First-principles data

[GGA-PBE] YbMgGaH in P4/nmm: V/N = 18 Å³/atom
[r²SCAN] Hf₂MoB₂ in Cmmm: net magnetization = 0.0 μB per atom